Calculated properties

| Formula | Space group | Theory | Result |
|---|---|---|---|
| MoMgCa2O6 | Fm-3m | hybrid DFT (HSE06) | volume of the unit cell 467.9 Å³; number of formula units Z 4 |
| SrMgZnAl2 | Imm2 | TPSS | cell volume (10 atoms) 224.7 Å³ |
| ZrUN2 | R-3m | r2SCAN+rVV10 | cell volume (hexagonal axes, 12 atoms) 158.9 Å³; volume per atom 13.24 Å³ |
| Cu2HgSiSTe3 | Cm | PBE0-1/3 | unit cell volume (16 atoms) 409.5 Å³; volume per atom 25.59 Å³ |
| Cu8PtNi | P2/m | hybrid DFT (HSE06) | unit cell volume (Z = 1) 121.9 Å³ |
| Pu4As3P | Pm-3m | TM | conventional cell volume 189.0 Å³; number of atoms in the cell 8; volume per atom 23.63 Å³ |
| Mo3La2O12 | C2/c | r2SCAN+U | cell volume (Z = 4) 1034 Å³ |
| Ti2AlSn | P63/mmc | DFT-PBEsol | unit cell volume 143.7 Å³; number of formula units Z 2 |
| CuHgSBr | Pmma | DFT-PBE | unit-cell volume (Z = 4) 400.5 Å³ |
| AlN | F-43m | AFQMC | conventional cell volume 84.41 Å³; number of formula units Z 4 |
| MnP-type NiGe | - | DFT-PBEsol | unit-cell volume (8 atoms) 104.8 Å³ |
| Pd3Te4 | R-3m | PET-OMAD-S (machine-learned potential) | cell volume (hexagonal axes, Z = 3) 478.9 Å³ |
| ZrScLiO4 | Pmn2_1 | DFT (r2SCAN) | cell volume (Z = 2) 167.0 Å³; volume per atom 11.93 Å³ |
| Cd4Cu4AsP3 | P-43m | MACE-MPA-0 (machine-learned potential) | unit cell volume 225.9 Å³; number of formula units Z 1 |
| Sn2SiGe3 | P3m1 | DFT (r2SCAN) | volume of the conventional unit cell 157.8 Å³; number of atoms in the cell 6 |
| SnGa3Ba | I4mm | HISS | unit cell volume (Z = 2) 247.0 Å³ |